Computed values

| crystal | space group | case | measured | method | remark | heat of formation [eV per atom] |
|---|---|---|---|---|---|---|
| CdSb2S4 | R-3m | - | - | rev-vdW-DF2 | - | -0.44 |
| rock-salt CsF | Fm-3m | r2SCAN-optimized structure | formation enthalpy = -553.5 kJ/mol, or -2.868 eV/atom (cubic, 298 K) | RPA | - | -2.85 |
| Rb2AsGeH | P21/m | - | - | PET-MAD-S 1.6 (machine-learned potential) | - | -0.40 |
| CsCl-type AgLa | Pm-3m | - | - | optB88-vdW | - | -0.28 |
| RbK3Na2Bi2 | P3m1 | - | - | r2SCAN+rVV10 | - | -0.52 |
| cesium thallium zinc chloride CsTl2Zn2Cl7 | R32 | - | - | r2SCAN+rVV10 | - | -1.47 |
| potassium silver bismuth chloride KAg2BiCl6 | R-3 | - | - | MS2 | doubtful: it includes the strain energy of another functional's geometry | -0.98 |
| indium telluride In5Te | Cm | - | - | r2SCAN+rVV10 | - | -0.08 |
| GaNb4Te4Se4 | F-43m | - | - | r2SCAN+rVV10 | - | -0.79 |
| Ba2GeAs2P2 | I212121 | - | - | DFT (r2SCAN) | - | -0.86 |
| potassium barium copper oxide K4BaCu2O4 | P4_12_12 | treated as non-magnetic | - | r2SCAN+U | - | -1.44 |
| Ta2B0.5Co0.5 | I4/mcm | random solid solution | - | DFT (r2SCAN) | - | -0.34 |
| In4AsP3S8Se8 | C2 | - | - | PET-OMat-S (machine-learned potential) | - | -0.29 |
| Ta2SiB2 | Pmmn | - | - | DFT (r2SCAN) | - | -0.68 |
| BaSrScFeO6 | F-43m | - | - | DFT-PBEsol | - | -2.61 |
| lanthanum tin telluride La2SnTe | I4_1/amd | - | - | DFT (r2SCAN) | - | -1.44 |
| intermetallic LuPt2Al3 | P6/mmm | - | - | DFT (r2SCAN) | - | -1.05 |
| intermetallic Ta5Mo3 | P4/mmm | - | - | DFT-PBEsol | doubtful: it relaxed to a cell whose proportions differ from the given one's by over 8% | -0.16 |
| Ag6Si2O7 | P2/c | - | - | hybrid DFT (HSE06) | - | -1.18 |
| wurtzite AlSb | P6_3mc | - | AlSb (zincblende, F-43m): formation enthalpy = -50.2 kJ/mol, or -0.26 eV/atom (300 K) | AM05 | - | -0.10 |
| Zr3SSeTe4 | P3m1 | - | - | hybrid DFT (HSE06) | doubtful: it includes the strain energy of another functional's geometry | -1.24 |
| C16H10F8I2O3S | P-1 | - | - | r2SCAN+rVV10 | - | -0.53 |
| strontium nitride Sr2N | R-3m | - | - | rev-vdW-DF2 | - | -0.68 |
| SnTaSTe3 | P3m1 | - | - | PET-OMAD-S (machine-learned potential) | doubtful: it includes the strain energy of another functional's geometry | -0.28 |